Computed values

| Compound | Space group | Case | Method | Result |
|---|---|---|---|---|
| TbMoN3 | I41 | temperature: 300 | r²SCAN | max. principal κ_L (300 K, BTE, r2SCAN) 1.55 W/(m K); direction-averaged phonon thermal conductivity of the isotopically pure crystal at room temperature from the Boltzmann transport equation with r2SCAN 1.46 W/(m K); four-phonon scattering fraction for heat-carrying modes at room temperature from the Boltzmann transport equation with r2SCAN 12.0 %; Λ at κ_cum/κ_L = 0.5 (r2SCAN phonon BTE, 300 K) 42.8 nm; lattice thermal conductivity κ_a at room temperature from r2SCAN BTE calculations 1.41 W/(m K); b-axis κ_l at room temperature obtained by solving the BTE with the r²SCAN functional 1.41 W/(m K) |
| strontium magnesium chloride (SrMgCl4) | I41/a | - | r²SCAN | max. principal κ_L (300 K, BTE, r2SCAN) 1.25 W/(m K) |